Simulation summary

Cu2 V3 (I4/mmm) was studied in DFT (PBEsol), where its wavenumber of the lowest-lying optical phonon at the Brillouin zone centre (negative if imaginary) equals 151.2 cm^-1.